{"compound": "IrHfBa2O6", "space_group": "Fm-3m", "method": "r2SCAN", "ω_p [eV]": 1.96, "root mean square (RMS) electron velocity on the Fermi surface [×10⁵ m/s]": 2.37, "ρ_0 × λ [×10⁻¹⁶ Ω m²]": 31.9, "current spin polarization [%]": -100}
{"compound": "GaPt2Si2", "space_group": "P63/mmc", "method": "r2SCAN", "ω_p [eV]": 6.45, "root mean square (RMS) electron velocity on the Fermi surface [×10⁵ m/s]": 9.82, "ρ_0 × λ [×10⁻¹⁶ Ω m²]": 11.9, "minimum plasma energy ħω_p [eV]": 4.45, "ħω_p (max) [eV]": 7.24, "resistivity × MFP along the best axis [×10⁻¹⁶ Ω m²]": 9.50}
{"compound": "IrRhFe3", "space_group": "Cmcm", "method": "r2SCAN", "ω_p [eV]": 5.24, "root mean square (RMS) electron velocity on the Fermi surface [×10⁵ m/s]": 4.30, "ρ_0 × λ [×10⁻¹⁶ Ω m²]": 10.9, "minimum plasma energy ħω_p [eV]": 5.10, "ħω_p (max) [eV]": 5.32, "resistivity × MFP along the best axis [×10⁻¹⁶ Ω m²]": 10.4}
{"compound": "Pt3Rh4Co2", "space_group": "C2/m", "method": "r2SCAN", "ω_p [eV]": 4.70, "root mean square (RMS) electron velocity on the Fermi surface [×10⁵ m/s]": 3.43, "ρ_0 × λ [×10⁻¹⁶ Ω m²]": 8.70, "minimum plasma energy ħω_p [eV]": 4.05, "ħω_p (max) [eV]": 5.16, "resistivity × MFP along the best axis [×10⁻¹⁶ Ω m²]": 7.48}
{"compound": "Ga7Cu5Ca", "space_group": "Imm2", "method": "r2SCAN", "ω_p [eV]": 5.33, "root mean square (RMS) electron velocity on the Fermi surface [×10⁵ m/s]": 7.91, "ρ_0 × λ [×10⁻¹⁶ Ω m²]": 14.6, "minimum plasma energy ħω_p [eV]": 5.19, "ħω_p (max) [eV]": 5.53, "resistivity × MFP along the best axis [×10⁻¹⁶ Ω m²]": 13.5}
{"compound": "CrB-type GaSc", "method": "r2SCAN", "ω_p [eV]": 3.52, "root mean square (RMS) electron velocity on the Fermi surface [×10⁵ m/s]": 3.85, "ρ_0 × λ [×10⁻¹⁶ Ω m²]": 16.2, "minimum plasma energy ħω_p [eV]": 2.92, "ħω_p (max) [eV]": 3.90, "resistivity × MFP along the best axis [×10⁻¹⁶ Ω m²]": 12.7}
{"compound": "IrZrP", "space_group": "Pnma", "method": "r2SCAN", "ω_p [eV]": 1.33, "root mean square (RMS) electron velocity on the Fermi surface [×10⁵ m/s]": 2.79, "ρ_0 × λ [×10⁻¹⁶ Ω m²]": 87.6, "minimum plasma energy ħω_p [eV]": 1.22, "ħω_p (max) [eV]": 1.41, "resistivity × MFP along the best axis [×10⁻¹⁶ Ω m²]": 78.3}
{"compound": "ordered Ba0.25Ca0.75Al2", "space_group": "P3m1", "method": "r2SCAN", "ω_p [eV]": 4.16, "root mean square (RMS) electron velocity on the Fermi surface [×10⁵ m/s]": 5.70, "ρ_0 × λ [×10⁻¹⁶ Ω m²]": 17.2, "minimum plasma energy ħω_p [eV]": 3.46, "ħω_p (max) [eV]": 4.47, "resistivity × MFP along the best axis [×10⁻¹⁶ Ω m²]": 15.2}